Calculated properties

Task: estimate the r2SCAN meta-GGA result for Sc6Ir5Ga in No. 71.
Answer: V/N 17 Å³ per atom